Simulation summary

crystal, space group, system, method, result
RbZn2InBr6, C2/c, -, r2SCAN+rVV10, field gradient Vzz (Rb) 2.34 ×10²¹ V/m²; field gradient's asymmetry (Rb) 0.11; quadrupole coupling size (Rb) 7.56 MHz; highest NQR line (Rb) 3.79 MHz; field gradient Vzz (Zn) 3.29 ×10²¹ V/m²; field gradient's asymmetry (Zn) 0.55
Ti8CN4, P-4m2, dilute Cr impurity, DFT (r2SCAN), heat of solution of Cr 0.99 eV; heat of solution of Cr at saturation 0.99 eV; change of volume by one atom of Cr -1.8 Å³